DFT results

compound  symmetry  case  functional  electronic heat capacity coefficient γ [mJ/(mol K²)]
MoCo5Pt6  Immm  -  PBEsol+DMFT  160.4
Co3Ag4Cu  P2/m  -  PBEsol+DMFT  268.24
SrFeCoSi2  I-4m2  -  PBEsol+DMFT  9.230
TaVCN  P63mc  -  PBEsol+DMFT  5.080
TaNbMo2  P4/mmm  -  PBEsol+DMFT  5.700
NiPtZn6  P4/mmm  1 + 1 superlattice  PBEsol+DMFT  5.304
CoPtCu(110) slab  P4mm  t_film = 5.7 Å  PBEsol+DMFT  75.03
MoSn4S10  P-3m1  -  PBEsol+DMFT  11.38
W2NiAg  Pmm2  under an applied pressure of 4 GPa  PBEsol+DMFT  7.548
LuScFe4C4  F222  -  PBEsol+DMFT  17.19
VPd3  P6_3/mmc  biaxial ε_∥ = +1.5%, (0001) plane  PBEsol+DMFT  32.772
MnGa2  P4/mmm  -  PBEsol+DMFT  31.68